DFT results

[vdW-DF] Pb2SiGeO6 (#225): unit cell volume = 471.1 Å³, number of atoms in the cell = 40, volume per atom = 11.78 Å³
[r²SCAN] BaCl2O4 (#44): cell volume (14 atoms) = 260.4 Å³, volume per atom = 18.60 Å³
[GGA-PBEsol] La2TiInO6 (R-3): unit cell volume (hexagonal axes) = 389.8 Å³, number of formula units Z = 3, volume per atom = 12.99 Å³
[LAK] Ni2AgMo (#139): cell volume = 111.8 Å³, number of atoms in the cell = 8
[r²SCAN] VTiC2 (#141): unit-cell volume = 151.5 Å³, number of atoms in the cell = 16, volume per atom = 9.470 Å³
[r2SCAN+D3(BJ)] LiNCO (#148): unit cell volume (hexagonal axes) = 909.9 Å³, number of atoms in the cell = 72
[r²SCAN] Hf3GeC (#63): conventional cell volume (Z = 4) = 333.8 Å³, volume per atom = 16.69 Å³
[r²SCAN] Au6Ag6Ca (#71): cell volume V (Z = 2) = 497.4 Å³, volume per atom = 19.13 Å³
[r²SCAN] Nb3TaHf (#63): unit cell volume (20 atoms) = 375.8 Å³, volume per atom = 18.79 Å³
[PET-OMat-S (machine-learned potential)] ScCuCl4 (#82): conventional cell volume = 356.0 Å³, number of formula units Z = 2, volume per atom = 29.67 Å³
[PET-OMAD-S (machine-learned potential)] Sc2PbS4 (Pnma): conventional cell volume (28 atoms) = 586.0 Å³
[optPBE-vdW] CuIr2Hf (#123): cell volume V = 61.34 Å³, number of formula units Z = 1
[r²SCAN] ordered Hf0.5Zr0.5O2 (#88): unit cell volume = 268.8 Å³, number of atoms in the cell = 24
[r2SCAN+rVV10] YBiTe6 (Amm2): cell volume V (Z = 2) = 490.7 Å³, volume per atom = 30.67 Å³
[r²SCAN] TiTe (P-6m2): conventional cell volume = 42.49 Å³, number of formula units Z = 1
[r²SCAN] NiPd2Te2 (#72): volume of the unit cell = 373.4 Å³, number of atoms in the cell = 20